We ran r2SCAN+U on CoMnAlO4 (space group P4122) and found that its minimum Al–O interatomic distance is 1.79 Å, its minimum Mn–O interatomic distance is 1.94 Å and its minimum Co–O interatomic distance is 2.04 Å.
We ran r2SCAN with HSE06 band edges on interstitial Cs in Cs3LiTi7O16 (space group P1) (remark: further charges may be stable) and found that its unpaired-electron count n_unp at a net charge of +1 is 0.00 and its unpaired-electron count n_unp at a net charge of 0 is 1.
When Nb4Ag3 (space group P6/mmm) is calculated with MACE-MPA-0 (machine-learned potential), the lowest optical-branch frequency at the BZ center (negative for an imaginary mode) is 65.35 1/cm.
When p-type conduction in Ag2S3 (space group Fdd2) is calculated with r2SCAN + SOC (remark: The undoped crystal's own electrons and holes change the coefficient by 10 μV/K or more up to 10¹⁸ per cm³ at 900 K, and the second set's often at heavier doping and lower temperature too. Those values hang on the gap, and on giving electrons and holes the same relaxation time. r2SCAN usually makes a gap too narrow. HSE06 gives these bands a gap of 1.71 eV), the thermopower S with 1e+18 carriers/cm³ at 900 K is 527 uV/K, the thermopower S with 1e+19 carriers/cm³ at 900 K is 381 uV/K, the thermopower S with 1e+20 carriers/cm³ at 900 K is 195 uV/K and the thermopower S with 1e+21 carriers/cm³ at 900 K is 62 uV/K.
We ran r2SCAN+rVV10 on Pb2OsF8 (space group P-1) and found that its volume per atom is 14 Å^3/atom.
We ran r2SCAN on Ti5Ge3 (space group P63/mcm) (remark: without LO-TO splitting) and found that its top zone-centre optical mode is 378 1/cm.
When LaAgOSe (space group P4/nmm) is calculated with derived from AMSET without the carriers' screening of phonons (r2SCAN's bands fitted to HSE06's, with spin-orbit coupling), and from the phonons' Boltzmann equation (r2SCAN), the dimensionless figure of merit at 900 K, optimized over hole concentration, with the phonon thermal conductivity scaled from 300 K is 0.454.
We ran r2SCAN+rVV10 on amorphous Si27As20Te53 (remark: a learned potential made the glass) and found that its isochoric specific heat capacity from harmonic phonons at 500 K is 0.269 J/g·K and its isochoric specific heat capacity from harmonic phonons at 600 K is 0.271 J/g·K.
We ran r2SCAN + SOC on Ga2AlSb3 (space group I-4m2) (remark: The undoped crystal's own electrons and holes change the coefficient by 10 μV/K or more up to 10¹⁹ per cm³ at 900 K, and the second set's often at heavier doping and lower temperature too. Those values hang on the gap, and on giving electrons and holes the same relaxation time. r2SCAN usually makes a gap too narrow. HSE06 gives these bands a gap of 0.96 eV) and found that its intrinsic a-axis conductivity per unit relaxation time (σa/τ) at T = 600 K is 0.0086 ×10¹⁸ per Ω m s, its intrinsic a-axis conductivity per unit relaxation time (σa/τ) at T = 900 K is 0.16 ×10¹⁸ per Ω m s, its ratio of c-axis electrical conductivity to relaxation time at 600 K without doping is 0.0070 ×10¹⁸ per Ω m s and its ratio of c-axis electrical conductivity to relaxation time at 900 K without doping is 0.13 ×10¹⁸ per Ω m s.
When KMg4Sb3 (space group P4/mmm) is calculated with LC-ωPBE, the computed bandgap is 5.1 eV.
We ran r2SCAN with HSE06 band edges on hydrogen at an interstitial site (H_i) in calcium pyrovanadate (space group C2/m) and found that its unpaired-electron count n_unp at a net charge of +1 is 0.00 and its unpaired-electron count n_unp at a net charge of 0 is 1.
We ran r2SCAN on CoIr (space group Pmma) and found that its average Bader volume per Co atom is 9.5 Å^3 and its average Bader volume per Ir atom is 15.8 Å^3.
We ran r2SCAN on Y4AuO7 (space group C2/m) and found that its imaginary part of the dielectric constant due to interband transitions at 0.5 eV is 0.00, its imaginary part of the dielectric constant due to interband transitions at 0.75 eV is 0.00, its imaginary part of the dielectric constant due to interband transitions at 1 eV is 0.00, its imaginary part of the dielectric constant due to interband transitions at 1.25 eV is 0.00, its imaginary part of the dielectric constant due to interband transitions at 1.5 eV is 0.00 and its imaginary part of the dielectric constant due to interband transitions at 2 eV is 0.00.
We ran a dielectric-dependent hybrid + SOC on the interface of β-Ga0.5Al1.5O3 with β-Al0.5In0.25Ga1.25O3 on β-Al1.25In0.25Ga0.5O3(001) and found that its conduction band offset Ec(β-Al0.5In0.25Ga1.25O3) − Ec(β-Ga0.5Al1.5O3) is -1.139 eV, its computed Eg(β-Ga0.5Al1.5O3) is 6.751 eV and its computed Eg(β-Al0.5In0.25Ga1.25O3) is 5.242 eV.
We ran r2SCAN+rVV10 on K2PaBr6 (space group P21/c) and found that its minimum Pa–Br interatomic distance is 2.79 Å and its minimum K–Br interatomic distance is 3.28 Å.
When the (100) surface plane of ordered Sn0.5Ge0.5Te (space group Fdd2) (film 19.4 angstroms in thickness) is calculated with MACE-MPA-0 (machine-learned potential), the surface energy per unit area is 0.3 J/m^2.
When W2Co (space group I4/mcm) is calculated with EAM (force field), the lowest optical-branch frequency at the BZ center (negative for an imaginary mode) is 132.8 1/cm.
We ran r2SCAN on HfZr5C5 (space group C2/m) and found that its single-crystal elastic constant C44 is 135 GPa, its single-crystal elastic constant C55 is 146 GPa, its single-crystal elastic constant C66 is 134 GPa, its single-crystal elastic constant C15 is 0.1 GPa, its single-crystal elastic constant C25 is -2.1 GPa and its single-crystal elastic constant C35 is 1.7 GPa.
We ran r2SCAN+U+rVV10 shifted to the HSE06 gap on KSr2TiCl8 (space group P2/m) and found that its refractive index n for 589 nm light polarised at 28° to the c axis is 1.69, its principal refractive index at 589 nm (28° from a) is 1.72 and its refractive index along the b axis at 589 nm is 1.73.
We ran r2SCAN+D3(BJ) on Al4P2AsSb (space group R3m) (+3% biaxial strain in the (0001) plane, other dimensions held) and found that its computed smallest valence-to-conduction band gap at the same k-point is 1.001 eV.
We ran vdW-DF-cx on the (110) surface plane of Hf2FePtSb2 (space group I-42d) (film 4.4 angstroms in thickness) and found that its surface electron affinity is 3.7 eV.
We ran r2SCAN+rVV10 on amorphous 57.8HfO2–23.5TiO2–7Ta2O5–11.8ZrO2 (mol%) (remark: a learned potential made the glass) and found that its isochoric specific heat capacity from harmonic phonons at 100 K is 0.131 J/g·K, its isochoric specific heat capacity from harmonic phonons at 150 K is 0.200 J/g·K, its isochoric specific heat capacity from harmonic phonons at 200 K is 0.255 J/g·K, its isochoric specific heat capacity from harmonic phonons at 250 K is 0.297 J/g·K, its isochoric specific heat capacity from harmonic phonons at 300 K is 0.328 J/g·K and its isochoric specific heat capacity from harmonic phonons at 400 K is 0.367 J/g·K.
When chromium(II) orthosilicate (space group Fddd) is calculated with HSE06+D3 (remark: D3 may have made this false), the computed lowest direct bandgap is 4.03 eV.
When Te4Sb3AsBr4 (space group Cm) is calculated with HSE06+D3(BJ), the computed bandgap is 1.0 eV.
We ran r2SCAN + SOC on p-type conduction in La2ZnO4 (space group Pnma) and found that its thermopower S with 1e+18 carriers/cm³ at 600 K is 780 uV/K, its thermopower S with 1e+19 carriers/cm³ at 600 K is 582 uV/K, its thermopower S with 1e+20 carriers/cm³ at 600 K is 384 uV/K and its thermopower S with 1e+21 carriers/cm³ at 600 K is 191 uV/K.
When PuTcB4 (space group Pbam) is calculated with r2SCAN, the plutonium 6d density of states at the Fermi energy per eV per plutonium atom is 0.19, the plutonium 5f density of states at the Fermi energy per eV per plutonium atom is 1.88, the technetium 4d density of states at the Fermi energy per eV per technetium atom is 0.69 and the boron 2p density of states at the Fermi energy per eV per boron atom is 0.081.
When the 193Ir nuclear gamma resonance (NGR) spectrum of La8Ir3PTe4 (space group R-3m) is calculated with r2SCAN+rVV10, the Ir isomer shift relative to Ir metal is 3.62 mm/s.
When CuGa2Se3Br (space group Cm) is calculated with HSE06, the computed bandgap is 1.7 eV.
We ran r2SCAN on the (0001) surface plane of ilmenite sodium antimonate (space group R-3) and found that its surface ionization potential (IP) is 5.6 eV.
When Li2NaInCl6 (space group R3) (-1.6% biaxial strain in the (10-10) plane) is calculated with evGW@r2SCAN, the computed bandgap is 7.3 eV.
When CsRhP2S7 (space group C2) is calculated with r2SCAN+rVV10, the effective mass of electrons at an angle of 2° to the crystallographic a axis is 1.1 m0, the me*[010] is 1.5 m0 and the conduction-band effective mass at 2° from the normal to the (001) plane is 3.1 m0.
We ran HSE06+D3 on a neutral S vacancy in Ag2MgSiS4 (space group I-42m) (S-rich) and found that its formation energy E_f is 2.8 eV.